Sc5Co4Ni4Si2 (I41/a, tetragonal) / DFT-r2SCAN / cell volume 819.6 Å³ / number of formula units Z 4
FeAsF6 (R-3, rhombohedral) / DFT-r2SCAN (remark: not the ground state; doubtful: two programs disagree under PBEsol) / cell volume (hexagonal axes) 322.1 Å³ / number of atoms in the cell 24
In3GaP4 (P-43m, cubic) / PET-OMat-S (machine-learned potential) / cell volume 199.7 Å³ / number of formula units Z 1
RbKCuAuCl2Br4 (I-4m2, tetragonal) / DFT-PBEsol / cell volume 573.9 Å³ / number of atoms in the cell 20 / volume per atom 28.69 Å³
In2PAs (Pca21) / r2SCAN+rVV10 / cell volume 390.9 Å³ / number of formula units Z 4
ZrHfCu (P4/nmm) / DFT-PBEsol / cell volume (Z = 2) 110.2 Å³
Al2TaNbO8 (Cm, monoclinic) / SevenNet-l3i5 (machine-learned potential) / cell volume 292.0 Å³ / number of formula units Z 2
chalcopyrite ZnGeSb2 / DFT (LDA) / cell volume 437.2 Å³ / number of formula units Z 4 / volume per atom 27.32 Å³
Ti6RuCu (I4/mmm, tetragonal) / DFT-PBEsol / cell volume (16 atoms) 243.6 Å³
CoAl2Si (P21/c, monoclinic) / DFT-r2SCAN / cell volume (Z = 4) 215.4 Å³
OsPd5 (Cmmm) / DFT-PBEsol / cell volume (Z = 2) 172.6 Å³
Zr2Br3Cl (Pm, monoclinic) / r2SCAN+rVV10 / cell volume 295.7 Å³ / number of formula units Z 2 / volume per atom 24.64 Å³
Pb5Ge3O8 (Cm) / MACE-MPA-0 (machine-learned potential) / cell volume (Z = 2) 617.2 Å³
Sc2RuMg2 (I4/mmm, tetragonal) / r2SCAN+SOC / cell volume 206.4 Å³ / number of formula units Z 2
In3Ga2P3Sb2 (Cm, monoclinic) / PET-OMat-S (machine-learned potential) / cell volume (20 atoms) 551.6 Å³
K3NiV2O8 (P-3m1, trigonal) / PBE+U / cell volume (Z = 1) 218.1 Å³